{"compound": "AgSbP2S6", "space_group": "P-1", "method": "r²SCAN+rVV10", "heat of formation [eV/atom]": -0.29}
{"compound": "monoclinic Cu2 In2 S3 Se1", "space_group": "C2", "system": "sulfur antisite on the selenium site (SSe), growth conditions most conducive to defect formation", "method": "r²SCAN with HSE06 band edges", "midgap formation energy [eV]": -0.01}
{"compound": "rhombohedral Al2 Pt1 Sr1", "space_group": "R-3m", "method": "HSE", "remark": "doubtful: it includes the strain energy of another functional's geometry", "heat of formation [eV/atom]": -0.81}
{"compound": "tetragonal F1 P1 Sr1 Zn1", "space_group": "P4/nmm", "system": "(1 0 2)-oriented surface, ZnF-terminated, with SrP beneath", "method": "r²SCAN", "occupied surface-state level above the bulk VBM [eV]": 0.15, "mean in-plane tensile surface stress [N/m]": 1.1}
{"compound": "Fe2Rh3Pt3", "space_group": "Pmmm", "method": "r²SCAN", "resistivity–mean free path product along the worst axis [×10⁻¹⁶ Ω m²]": 9.70, "spin polarization of the current [%]": 28}
{"compound": "NbVIr2Ge2", "space_group": "Pm", "method": "r²SCAN", "average Nb Bader charge [e]": 1.49, "average V Bader charge [e]": 1.30, "average Ir Bader charge [e]": -1.50, "average Ge Bader charge [e]": 0.11}
{"compound": "CdGa4O7", "space_group": "C2/c", "system": "neutral Ga vacancy (site 2 of 2), 24-atom cell, from the pure elements", "method": "r²SCAN+D3(BJ)-ATM", "E_f [eV]": 10.13}
{"compound": "trigonal C4 Nb1 Ta7", "space_group": "P3m1", "system": "boron substituting for carbon (BC) (site 4 of 4), B doping level: 8.33%", "method": "r²SCAN", "calculated E_LUMO − E_HOMO [eV]": 0.000}